* orthorhombic BaCaSn2O6 [Pmc2_1]: DFT-r2SCAN Ca NQCC (absolute value) 1.85 MHz, highest nuclear quadrupole resonance frequency of calcium 0.397 MHz, principal EFG component Vzz at the Sn site 1.16 ×10²¹ V/m², Sn quadrupolar asymmetry parameter ηQ 0.32
* tetragonal Ba2SrGe2 [P4/mbm]: DFT-r2SCAN Sr NQCC (absolute value) 58.2 MHz, highest nuclear quadrupole resonance frequency of strontium 9.70 MHz, principal EFG component Vzz at the Ge site 4.10 ×10²¹ V/m², Ge quadrupolar asymmetry parameter ηQ 0.83, Ge NQCC (absolute value) 19.4 MHz, highest nuclear quadrupole resonance frequency of germanium 3.05 MHz
* tetragonal Mg2Rh5ZnB2 [P4/mbm]: DFT-r2SCAN Zn NQCC (absolute value) 0.336 MHz, highest nuclear quadrupole resonance frequency of zinc 0.101 MHz, principal EFG component Vzz at the B site 0.41 ×10²¹ V/m², B quadrupolar asymmetry parameter ηQ 0.16, B NQCC (absolute value) 0.405 MHz, highest nuclear quadrupole resonance frequency of boron 0.204 MHz
* Ti2Au6In [C2/m]: DFT-r2SCAN In NQCC (absolute value) 36.8 MHz, highest nuclear quadrupole resonance frequency of indium 6.13 MHz
* monoclinic CaVSi2O7 [C2]: r2SCAN+U V NQCC (absolute value) 5.13 MHz, highest nuclear quadrupole resonance frequency of vanadium 1.10 MHz, principal EFG component Vzz at the Si site -3.13 ×10²¹ V/m², Si quadrupolar asymmetry parameter ηQ 0.45
* orthorhombic BaThS3 [Pnma]: r2SCAN+rVV10 Th NQCC (absolute value) 704 MHz, highest nuclear quadrupole resonance frequency of thorium 187 MHz
* ScPdB4 [Pbam]: DFT-r2SCAN Pd NQCC (absolute value) 6.25 MHz, highest nuclear quadrupole resonance frequency of palladium 1.81 MHz
* tetragonal VCo2Ir [P4/mmm]: DFT-r2SCAN Co NQCC (absolute value) 19.9 MHz, highest nuclear quadrupole resonance frequency of cobalt 4.10 MHz
* rhombohedral ZnMnCr2O6 [R3]: r2SCAN+U Mn NQCC (absolute value) 4.23 MHz, highest nuclear quadrupole resonance frequency of manganese 1.27 MHz
* monoclinic Mg8In2Sb [C2/m]: DFT-r2SCAN Sb NQCC (absolute value) 50.0 MHz, highest nuclear quadrupole resonance frequency of antimony 14.6 MHz
* rhombohedral BaCo6S8 [R-3]: DFT-r2SCAN Co NQCC (absolute value) 31.8 MHz, highest nuclear quadrupole resonance frequency of cobalt 6.75 MHz
* monoclinic CsThSe2F [P2_1/m]: r2SCAN+rVV10 Th NQCC (absolute value) 1428 MHz, highest nuclear quadrupole resonance frequency of thorium 379 MHz, principal EFG component Vzz at the F site 1.21 ×10²¹ V/m², F quadrupolar asymmetry parameter ηQ 0.20